Computed values

CsLiPbS₂ [I4̄m2, No. 119] | DFT-r2SCAN | unit cell volume (Z = 2) 314.0 Å³
Cs₂NaYBr₆ [P2₁/c, No. 14] | DFT-r2SCAN | unit cell volume 728.8 Å³ | number of formula units Z 2
NaCuHgHfO₄ [P2/c, No. 13] | DFT-r2SCAN | unit-cell volume 235.0 Å³ | number of atoms in the cell 16
Pd3PtSe8 [R-3] | DFT-PBEsol | unit cell volume (hexagonal axes, Z = 3) 694.1 Å³ | volume per atom 19.28 Å³
CuBiTe [Pmn2₁, No. 31] | DFT-HSE06 | unit cell volume 152.9 Å³ | number of atoms in the cell 6 | volume per atom 25.49 Å³
ScZnSi [P-6m2] | r2SCAN+rVV10 | volume of the conventional unit cell 51.18 Å³ | number of formula units Z 1 | volume per atom 17.06 Å³
Mo3B2 [P4/mbm] | DFT-r2SCAN | volume of the unit cell (10 atoms) 113.6 Å³ | volume per atom 11.36 Å³
KLiTe [P4/nmm, No. 129] | DFT-r2SCAN | volume of the unit cell (6 atoms) 180.5 Å³